{"compound": "hexagonal Li-Ca-Pb compound LiCaPb", "space_group": "P-6m2", "method": "DFT (r2SCAN)", "electron phonon coupling lambda": 0.30, "three lowest branches share of lambda [%]": 25, "superconducting temperature [K]": 0.00, "superconducting temperature anisotropic [K]": 0.00, "Sommerfeld coefficient with phonon enhancement [mJ/(K² mol of formula units)]": 2.9, "states of both spins at Fermi level [per eV per atom]": 0.32}
{"compound": "DyRh2Si2", "space_group": "I4/mmm", "method": "DFT (r2SCAN)", "electron phonon coupling lambda": 0.34, "three lowest branches share of lambda [%]": 26, "superconducting temperature without 4f moments [K]": 0.00, "superconducting temperature anisotropic without 4f moments [K]": 0.00, "Sommerfeld coefficient with phonon enhancement [mJ/(K² mol of formula units)]": 6.9, "states of both spins at Fermi level [per eV per atom]": 0.44}